Computed values

At the r2SCAN with HSE06 band edges level, the ScPd/Si(111) interface (remark: this method failed its lab check) shows a Φ_Bn of 0.25 eV and a Φ_Bp of 0.87 eV.

According to r2SCAN with HSE06 band edges, W on AlGaSb2(110) (remark: this method failed a lab check: a barrier's change between two contacts on one III–V crystal; this method failed a lab check: a barrier's change between two nitrides or other such compounds on Si or Ge) has a Φ_Bn of 0.26 eV and a Φ_Bp of 0.59 eV.

According to r2SCAN+rVV10 with HSE06 band edges, a MoSi₂(001)/B₂O₃(011̄1) Schottky contact (remark: this method failed a lab check: a barrier's change between two metals on one substrate) has a Φ_Bn of 3.19 eV and a Φ_Bp of 5.33 eV.

According to r2SCAN+rVV10 with HSE06 band edges, the Au(111)–MgTiO₃(101̄4) (ilmenite structure) interface has a Φ_Bn of 1.81 eV.

According to r2SCAN+rVV10 with HSE06 band edges, Pnma NiSi(111) on R-3m KPrS2(10-14) (remark: this method failed a lab check: a barrier's change between two metals on one substrate; 4f levels left out) has a Φ_Bn of 1.01 eV and a Φ_Bp of 2.07 eV.

At the r2SCAN+rVV10 with HSE06 band edges level, the As(0001)/1L-SnSe₂ contact (remark: this method failed a lab check: a barrier's change between two contacts, against spectra) shows a Φ_Bn of 0.06 eV and a Φ_Bp of 1.375 eV.

At the r2SCAN+rVV10 with HSE06 band edges level, P63/mmc Hf(0001) on Pmc21 AlInN2(010) [wurtzite (10-10)] (remark: this method failed a lab check: a barrier's change between two metals on one substrate) shows a Φ_Bn of 0.740 eV and a Φ_Bp of 1.78 eV.

According to r2SCAN+rVV10 with HSE06 band edges, a ZrW₂(111)/trigonal La₂O₃(0001) Schottky contact (remark: this method failed a lab check: a barrier's change between two metals on one substrate) has a Φ_Bn of 1.39 eV and a Φ_Bp of 3.89 eV.

According to r2SCAN with HSE06 band edges, the NiGe/InGaAs₂(110) interface (remark: this method failed a lab check: a barrier's change between two contacts on one III–V crystal; this method failed a lab check: a barrier's change between two nitrides or other such compounds on Si or Ge) has a Φ_Bn of -0.07 eV and a Φ_Bp of 0.59 eV.

At the r2SCAN with HSE06 band edges level, the ScGa₂/ZnO(0001) interface (remark: this method failed its lab check) shows a Φ_Bn of -0.89 eV and a Φ_Bp of 3.39 eV.

According to r2SCAN with HSE06 band edges, NbRh3 on CdTe(001) (remark: this method failed its lab check) has a Φ_Bn of 0.45 eV and a Φ_Bp of 0.79 eV.

At the r2SCAN+rVV10 with HSE06 band edges level, R-3m Bi4Se3(0001) on Pm-3m LaAlO3(110) (remark: this method failed a lab check: a barrier's change between two metals on one substrate) shows a Φ_Bn of 2.04 eV and a Φ_Bp of 2.83 eV.

According to r2SCAN with HSE06 band edges, TaCr2 on AlN(000-1) (remark: this method failed its lab check) has a Φ_Bn of 1.94 eV and a Φ_Bp of 3.67 eV.

According to r2SCAN with HSE06 band edges, the Ni₂Ga₃/AlGaN₂(0001) interface (remark: this method failed its lab check) has a Φ_Bn of 1.76 eV and a Φ_Bp of 2.42 eV.

According to r2SCAN+rVV10 with HSE06 band edges, the Ti(0001)–ZnTiO₃(101̄4) (ilmenite structure) interface has a Φ_Bn of 0.84 eV.

At the r2SCAN+rVV10 with HSE06 band edges level, a LaMg(110)/ScAlN₂(110) [wurtzite (10-10)] Schottky contact (remark: this method failed a lab check: a barrier's change between two metals on one substrate) shows a Φ_Bn of 1.34 eV and a Φ_Bp of 2.87 eV.